Q: What does HSE06 give for cubic MgS$_{2}$ in Pa$\bar{3}$, #205?
A: The unit-cell volume is 226.0 Å³ and the number of formula units Z is 4.

Task: estimate the r²SCAN+rVV10 result for monoclinic KBi$_{2}$CuTe$_{4}$ in P2/m, #10.
Answer: unit cell volume 527.7 Å³ and number of atoms in the cell 16

Task: estimate the r²SCAN result for cubic IrSn$_{2}$ in Fm$\bar{3}$m, #225.
Answer: cell volume V (Z = 4) 257.2 Å³ and volume per atom 21.43 Å³

Q: What does r²SCAN give for hexagonal Ti$_{2}$NiPtAl$_{2}$ in P$\bar{6}$m2, #187?
A: The cell volume V (Z = 1) is 87.90 Å³.

Q: What does PBE give for LiLa2ScS5 in Cmc21?
A: The unit cell volume (Z = 4) is 774.7 Å³ and the volume per atom is 21.52 Å³.

Task: estimate the r²SCANh result for monoclinic Ca$_{4}$Sn$_{2}$SeS$_{7}$ in Pm, #6.
Answer: unit cell volume 324.6 Å³, number of formula units Z 1 and volume per atom 23.19 Å³

Q: What does r²SCAN give for monoclinic Bi$_{4}$(Te$_{2}$O$_{10}$)(IO$_{3}$)$_{2}$Cl$_{2}$ in Cc, #9?
A: The volume of the conventional unit cell (104 atoms) is 1721 Å³.

Task: estimate the r²SCAN result for monoclinic PbBiO$_{2}$F in Cm, #8.
Answer: volume of the unit cell 176.1 Å³ and number of atoms in the cell 10

Task: estimate the vdW-DF3-opt2 result for tetragonal LiSr$_{2}$BiTe in P4/nmm, #129.
Answer: cell volume 320.0 Å³ and number of formula units Z 2

Task: estimate the WC result for HT-lithium cobalt oxide.
Answer: unit cell volume (hexagonal axes) 96.67 Å³ and number of atoms in the cell 12

Q: What does PET-OMat-S (machine-learned potential) give for tetragonal MnFeNi$_{6}$ in P4/mmm, #123?
A: The unit cell volume is 89.22 Å³ and the number of atoms in the cell is 8.

Q: What does PBEsol give for TlGa3AlP5 in R3m?
A: The unit cell volume (hexagonal axes, Z = 3) is 643.1 Å³.

Task: estimate the PET-OMat-S (machine-learned potential) result for rhombohedral nickel oxide in R$\bar{3}$m, #166.
Answer: cell volume (hexagonal axes) 56.59 Å³ and number of atoms in the cell 6

Q: What does MACE-MPA-0 (machine-learned potential) give for monoclinic Sn$_{2}$SiGe$_{7}$C$_{10}$ in C2, #5?
A: The cell volume is 514.1 Å³ and the number of atoms in the cell is 40.

Task: estimate the r²SCAN+D4 result for rock salt lanthanum monotelluride in Fm$\bar{3}$m, #225.
Answer: cell volume 271.2 Å³ and number of formula units Z 4

Task: estimate the PBEsol result for rhombohedral In$_{2}$Ga$_{5}$PSb$_{6}$ in R3m, #160.
Answer: conventional cell volume (hexagonal axes, 42 atoms) 1218 Å³ and volume per atom 29.00 Å³

Q: What does PBE give for tetragonal LaPd$_{2}$Si$_{2}$ in I4/mmm, #139?
A: The cell volume is 184.8 Å³ and the number of atoms in the cell is 10.

Q: What does optB86b-vdW give for rhombohedral CdIn$_{4}$P$_{4}$Se in R3m, #160?
A: The unit cell volume (hexagonal axes, 30 atoms) is 795.6 Å³ and the volume per atom is 26.52 Å³.

Q: What does RPBE give for rhombohedral nickel orthotellurate in R3, #146?
A: The conventional cell volume (hexagonal axes) is 330.9 Å³, the number of formula units Z is 3 and the volume per atom is 11.03 Å³.

Task: estimate the PBE+D3(BJ) result for hexagonal ReWS$_{4}$ in P$\bar{6}$m2, #187.
Answer: unit-cell volume 103.1 Å³, number of formula units Z 1 and volume per atom 17.18 Å³

Q: What does PBE give for orthorhombic InGa$_{3}$Sb$_{4}$ in Pmm2, #25?
A: The volume of the conventional unit cell is 253.0 Å³ and the number of formula units Z is 1.

Q: What does PBE give for orthorhombic ScBeSi$_{3}$ in Cmmm, #65?
A: The cell volume is 303.2 Å³ and the number of formula units Z is 4.

Task: estimate the r²SCAN result for Ca3RhIn3Ge2 in P-62m.
Answer: conventional cell volume 205.0 Å³ and number of formula units Z 1

Q: What does r²SCAN+D3(BJ) give for monoclinic TeOSe in P2$_{1}$/m, #11?
A: The volume of the conventional unit cell (Z = 2) is 124.2 Å³.